Simulation summary

stannite CuZn₂GaSe₄, substitutional magnesium impurity at the gallium site (Mg(Ga)) | r2SCAN with HSE06 band edges | acceptor ionization energy (1-/0): 0.06 eV | transition level ε(1-/0) measured down from the CBM: 1.74 eV
monoclinic RbBS₃ (#14), temp. 300 K | r²SCAN | lattice thermal conductivity (k_L): 0.96 W m⁻¹ K⁻¹ | κ_L (isotopically pure): 0.98 W m⁻¹ K⁻¹ | polycrystalline lattice thermal conductivity (100 nm grain size): 0.87 W m⁻¹ K⁻¹ | lattice thermal diffusivity (D_lat): 0.68 mm²/s | heat capacity at constant volume (C_v): 1.40 MJ/(m³ K) | mode-heat-capacity-weighted average anharmonic linewidth as a percentage of frequency: 3.3